With PBEsol, we obtain for Al$_{2}$NP (P3m1) (remark: doubtful) a CTE perpendicular to c at 300 K of 6.336 10⁻⁶/K and a linear expansion coefficient α$_{∥c}$ at 300 K of 1.189 10⁻⁶/K. With PET-MAD-S 1.6+D3(BJ) (machine-learned potential), we obtain for a two-dimensional (2D) nanosheet of 3R-zinc indium sulfide (2 ML) a cleavage energy E$_{cl}$ of 0.60 J m⁻². Calculations on BN (F-43m) (-3% uniaxial strain along [110]) with PBEsol yield a longitudinal wave velocity of the polycrystalline aggregate of 16.31 km s⁻¹, a v$_{t}$ (polycrystal) of 10.59 km s⁻¹ and a θ$_{D}$^el of 1933 K. In the lab, unstrained BN (zincblende, F-43m) shows a longitudinal speed of sound of 16420 m/s, or 16.42 km/s (orientational average, from measured elastic moduli), a transverse speed of sound of 10780 m/s (orientational average, from measured elastic moduli) and a Debye temperature of 1700 K (derived from infrared spectrum, infrared spectroscopy). With r2SCAN, we obtain for AlScBr$_{6}$ (C2) a volumetric mass density of 3.75 g/cc, an E$_{hull}$ (compound itself excluded from the hull) of 11 meV per atom and a cohesive energy E$_{c}$ of 3.55 eV atom⁻¹.